compound, symmetry, method, result
Co3W(PO4)6, "P1, No. 1", r2SCAN+U, Bader partial charge averaged over Co sites 1.94 e; Bader partial charge averaged over W sites 3.35 e; Bader partial charge averaged over P sites 3.90 e; Bader partial charge averaged over O sites -1.36 e
LiAg(NO3)2, "C2/c, No. 15", r²SCAN, Bader partial charge averaged over Li sites 0.93 e; Bader partial charge averaged over Ag sites 0.80 e; Bader partial charge averaged over N sites 0.90 e; Bader partial charge averaged over O sites -0.59 e
Ca2Zn4GaSi3, "P-4m2, No. 115", r²SCAN, Bader partial charge averaged over Ca sites 1.40 e; Bader partial charge averaged over Zn sites -0.07 e; Bader partial charge averaged over Ga sites -0.18 e; Bader partial charge averaged over Si sites -0.77 e
Na5CrBr8, Cmmm, r2SCAN+U+rVV10, Bader partial charge averaged over Na sites 0.87 e; Bader partial charge averaged over Cr sites 1.51 e; Bader partial charge averaged over Br sites -0.73 e
BiPdTe, P213, r2SCAN+rVV10, Bader partial charge averaged over Bi sites 0.55 e; Bader partial charge averaged over Pd sites -0.34 e; Bader partial charge averaged over Te sites -0.20 e
Ba2ZnN2, "I4/mmm, No. 139", r²SCAN, Bader partial charge averaged over Ba sites 1.38 e; Bader partial charge averaged over Zn sites 0.54 e; Bader partial charge averaged over N sites -1.65 e
NaLiPb2Br6, R3, r2SCAN+rVV10, Bader partial charge averaged over Na sites 0.87 e; Bader partial charge averaged over Li sites 0.91 e; Bader partial charge averaged over Pb sites 1.22 e; Bader partial charge averaged over Br sites -0.70 e
In5Al, "I4/mcm, No. 140", r²SCAN, Bader partial charge averaged over In sites -0.04 e; Bader partial charge averaged over Al sites 0.19 e
CePdSn, P-62m, r²SCAN, Bader partial charge averaged over Ce sites 1.42 e; Bader partial charge averaged over Pd sites -1.12 e; Bader partial charge averaged over Sn sites -0.30 e
KCdAsO4, "R-3, No. 148", r²SCAN, Bader partial charge averaged over K sites 0.88 e; Bader partial charge averaged over Cd sites 1.38 e; Bader partial charge averaged over As sites 2.78 e; Bader partial charge averaged over O sites -1.26 e
V3Cr4Mn, "P4/mmm, No. 123", r²SCAN, Bader partial charge averaged over V sites 0.45 e; Bader partial charge averaged over Cr sites -0.29 e; Bader partial charge averaged over Mn sites -0.21 e
LaZnGa3, "I4mm, No. 107", r²SCAN, Bader partial charge averaged over La sites 1.47 e; Bader partial charge averaged over Zn sites -0.34 e; Bader partial charge averaged over Ga sites -0.38 e
Y2RhGa6, P-3m1, r²SCAN, Bader partial charge averaged over Y sites 1.60 e; Bader partial charge averaged over Rh sites -1.03 e; Bader partial charge averaged over Ga sites -0.36 e
HoPS, "Pnma, No. 62", r²SCAN, Bader partial charge averaged over Ho sites 1.88 e; Bader partial charge averaged over P sites -0.58 e; Bader partial charge averaged over S sites -1.31 e
HfTiAg2Ge4, P4mm, r²SCAN, Bader partial charge averaged over Hf sites 1.55 e; Bader partial charge averaged over Ti sites 1.33 e; Bader partial charge averaged over Ag sites -0.20 e; Bader partial charge averaged over Ge sites -0.62 e
KCoP3O9, "P-6c2, No. 188", r2SCAN+U, Bader partial charge averaged over K sites 0.90 e; Bader partial charge averaged over Co sites 1.55 e; Bader partial charge averaged over P sites 3.88 e; Bader partial charge averaged over O sites -1.56 e